DFT results

At the r2SCAN level, La2Be2GeSi in P63mc shows a volume increase of the magnetic state relative to the nonmagnetic state of -0.59 % and a degree of lattice deformation between the magnetic and nonmagnetic structures of 0.11 %.